{"formula": "Ge1 Rb2 S3", "sg": "C2/m", "xc": "r²SCAN+rVV10 and r²SCAN", "Froehlich coupling parameter of the electron polaron": 4.13, "conduction-band polaron binding energy [meV]": 92, "e⁻ polaron eff. mass [m0]": 3.1, "hole–LO-phonon Fröhlich coupling αh": 5.51, "average energy of the polar longitudinal-optic modes [meV]": 21}
{"formula": "Cu1 In1 S5 Zn3", "sg": "P1", "xc": "r²SCAN", "Froehlich coupling parameter of the electron polaron": 0.414, "conduction-band polaron binding energy [meV]": 16, "e⁻ polaron eff. mass [m0]": 0.20, "hole–LO-phonon Fröhlich coupling αh": 1.12, "hole-polaron binding energy Eb [meV]": 44, "average energy of the polar longitudinal-optic modes [meV]": 39}
{"formula": "O14 Tl3 V5", "sg": "P31m", "xc": "r²SCAN", "Froehlich coupling parameter of the electron polaron": 4.87, "conduction-band polaron binding energy [meV]": 246, "hole–LO-phonon Fröhlich coupling αh": 4.90, "hole-polaron binding energy Eb [meV]": 287, "average energy of the polar longitudinal-optic modes [meV]": 52}
{"formula": "O12 Sn1 V4", "sg": "C2", "xc": "r²SCAN", "Froehlich coupling parameter of the electron polaron": 5.92, "hole–LO-phonon Fröhlich coupling αh": 5.19, "average energy of the polar longitudinal-optic modes [meV]": 72}
{"formula": "Cd1 In1 P1 S1", "sg": "R3m", "xc": "r²SCAN+rVV10 and r²SCAN", "Froehlich coupling parameter of the electron polaron": 0.264, "conduction-band polaron binding energy [meV]": 10, "e⁻ polaron eff. mass [m0]": 0.11, "hole–LO-phonon Fröhlich coupling αh": 0.556, "hole-polaron binding energy Eb [meV]": 22, "polaron effective mass mp* (holes) [m0]": 0.55}
{"formula": "Bi3 S6 Y1", "sg": "P2₁/m", "xc": "r²SCAN+rVV10 and r²SCAN", "Froehlich coupling parameter of the electron polaron": 1.24, "conduction-band polaron binding energy [meV]": 35, "e⁻ polaron eff. mass [m0]": 0.67, "hole–LO-phonon Fröhlich coupling αh": 1.75, "hole-polaron binding energy Eb [meV]": 50, "polaron effective mass mp* (holes) [m0]": 1.5}
{"formula": "Ag2 Ba1 F2 Sr1 Te2", "sg": "P4mm", "xc": "r²SCAN", "Froehlich coupling parameter of the electron polaron": 1.31, "conduction-band polaron binding energy [meV]": 32, "e⁻ polaron eff. mass [m0]": 0.35, "average energy of the polar longitudinal-optic modes [meV]": 24}